[LAK] Au1 Ca1 Pt1 Sr1 (F-43m): unit cell volume = 412.3 Å³, number of formula units Z = 4
[PBEsol+D3(BJ)] spinel CdIn2O4 (Fd-3m): unit cell volume (Z = 8) = 767.9 Å³, volume per atom = 13.71 Å³
[DFT (r2SCAN)] Al8 N1 Sb7 (F-43m): unit-cell volume = 1681 Å³, number of atoms in the cell = 64
[DFT (PBEsol)] Ru1 Ti3 (Immm): cell volume (Z = 2) = 121.7 Å³
[r2SCAN+rVV10] Ba1 Hg1 Na1 Sb1 (F-43m): conventional cell volume = 510.7 Å³, number of formula units Z = 4
[hybrid DFT (HSE06)] Al1 In1 Nb1 Zr1 (P4mm): cell volume V = 76.27 Å³, number of atoms in the cell = 4
[DFT (r2SCAN)] Cu1 In1 (P6_3/mmc): unit-cell volume (Z = 2) = 74.38 Å³, volume per atom = 18.60 Å³
[DFT (PBEsol)] Hf1 O3 Zn1 (R32): cell volume V (hexagonal axes) = 347.4 Å³, number of atoms in the cell = 30, volume per atom = 11.58 Å³